Ba3Rh2IrO9 (R-3m) by r²SCAN -> sizes of spin moments (with spin-orbit coupling, Rh) 0.15 μB, net spin moment (with spin-orbit coupling) 1.00 μB per formula unit